LDA predicts that trigonal CoAg4Cu3 (P3m1, #156) (-1.5% equibiaxial strain in (10-10)) has a density of states within about 0.2 eV of the Fermi level of 0.552 states/eV per atom, a spin polarisation near the Fermi level of -47.38 % and a largest spin moment on one atom of 1.711 μB. rSCAN predicts that rhombohedral Ta2Mo3Ni (R-3m, #166) has a density of states within about 0.2 eV of the Fermi level of 1.198 states/eV per atom. GGA-PBEsol gives tetragonal Hf2MoGa2 (P4/mbm, #127) a density of states within about 0.2 eV of the Fermi level of 0.560 states/eV per atom. HSE gives cubic BaSr (Fd-3m, #227) a density of states within about 0.2 eV of the Fermi level of 1.291 states/eV per atom and a mean Fermi velocity of 2.942 10⁵ m/s. r2SCAN+rVV10 gives a sheet of Nb2S3Te (uniaxial strain ε_xx = +1.6%, x ∥ shortest lattice vector) a density of states within about 0.2 eV of the Fermi level of 0.723 states/eV per atom. HSEsol+SOC predicts that Zr3TiN (Pm-3m) has a density of states within about 0.2 eV of the Fermi level of 0.769 states/eV per atom, a shear modulus (Hill average) of 93.22 GPa, a Young's modulus (Hill average) of 233.3 GPa, an elastic constant C11 of 266.5 GPa, an elastic constant C12 of 101.1 GPa and an elastic constant C44 of 101.0 GPa. HISS gives tetragonal CaLa2Mg (P4mm, #99) (cell parameters taken from CaLa2Zn) a density of states within about 0.2 eV of the Fermi level of 1.011 states/eV per atom and a mean Fermi velocity of 2.825 10⁵ m/s. SCAN predicts that rhombohedral Mg3VRh4 (R-3m, #166) has a density of states within about 0.2 eV of the Fermi level of 0.435 states/eV per atom. r²SCAN predicts that monoclinic Au3In4 (C2/m, #12) has a density of states within about 0.2 eV of the Fermi level of 0.352 states/eV per atom. BEEF-vdW predicts that tetragonal V3Mo2Rh (P4/mmm, #123) has a density of states within about 0.2 eV of the Fermi level of 0.860 states/eV per atom. LDA gives YIrZn (Cmcm) a density of states within about 0.2 eV of the Fermi level of 0.457 states/eV per atom. r2SCAN+SOC predicts that Ti5In3 (Cmmm) has a density of states within about 0.2 eV of the Fermi level of 1.098 states/eV per atom.